Simulation summary

r²SCAN+rVV10 gives triclinic C11H10BrN3O (No. 2) a hole effective mass at 27 degrees from the crystallographic a direction of 12 m_e and a hole effective mass at 21° from [11−1] of 30 m_e.
r2SCAN predicts that monoclinic Nd4N2S3 (No. 12) has an effective mass of holes at 10° to the ab-plane normal of 0.42 m_e, a b-axis hole effective mass of 1.3 m_e and a hole effective mass at 10 degrees from the crystallographic a direction of 5.0 m_e.
r²SCAN+U predicts that rhombohedral Mg2NiWO6 (No. 146) has an effective hole mass parallel to the ab plane of 5.2 m_e and an effective mass of holes in the c direction of 6.6 m_e.
r2SCAN predicts that monoclinic Ba2HfF8 (No. 8) has a hole effective mass at 8 degrees from the crystallographic a direction of 8.9 m_e and an effective mass of holes at 8° to the ab-plane normal of 29 m_e.
r²SCAN+rVV10 gives monoclinic RbTlNpSe3 (No. 11) an effective mass of holes in the c direction of 1.5 m_e, a b-axis hole effective mass of 1.8 m_e and a hole effective mass perpendicular to the bc plane of 15 m_e.
r²SCAN+rVV10 predicts that trigonal AgScP2Se6 (No. 163) has an effective hole mass parallel to the ab plane of 1.8 m_e and an effective mass of holes in the c direction of 1.6 m_e.
r2SCAN gives monoclinic CuP2TeO8 (No. 11) a b-axis hole effective mass of 1.7 m_e, an effective mass of holes at 9° to the ab-plane normal of 11 m_e and a hole effective mass at 9 degrees from the crystallographic a direction of 21 m_e.
r²SCAN+rVV10 predicts that TlS3Br (P-1) has a hole effective mass at 13 degrees from the crystallographic a direction of 0.44 m_e and a hole effective mass mh* at 12° from [010] of 0.66 m_e.
r²SCAN+rVV10 gives C15H17Cl2NO2 (P-1) a b-axis hole effective mass of 2.7 m_e.
r²SCAN+rVV10 predicts that monoclinic RaLaBr5 (No. 15) has a hole effective mass at 7 degrees from the crystallographic a direction of 0.71 m_e, an effective mass of holes at 7° to the ab-plane normal of 1.5 m_e and a b-axis hole effective mass of 3.6 m_e.
r2SCAN gives orthorhombic KB3H8 (No. 63) a hole effective mass along [100] of 1.4 m_e, an effective mass of holes in the c direction of 1.5 m_e and a b-axis hole effective mass of 5.5 m_e.
r²SCAN+rVV10 gives monoclinic Cs2BaSn2Se4 (No. 12) a b-axis hole effective mass of 0.26 m_e, a hole effective mass at 9 degrees from the crystallographic a direction of 1.6 m_e and an effective mass of holes at 9° to the ab-plane normal of 8.2 m_e.
r2SCAN gives monoclinic Fr5AmO6 (No. 12) a b-axis hole effective mass of 4.8 m_e, a hole effective mass perpendicular to the bc plane of 11 m_e and an effective mass of holes in the c direction of 41 m_e.
r2SCAN gives rhombohedral Ba2Re6S11 (No. 167) an effective hole mass parallel to the ab plane of 1.6 m_e and an effective mass of holes in the c direction of 1.3 m_e.
r2SCAN gives Na3PtF7 (Cm) a hole effective mass at 7 degrees from the crystallographic a direction of 49 m_e.
r²SCAN+U gives triclinic CoSn(SO4)2 (No. 2) a hole effective mass at 10° from [1−11] of 1.7 m_e, a hole effective mass at 14° from [1−1−1] of 3.6 m_e and a hole effective mass at 6° from [110] of 17 m_e.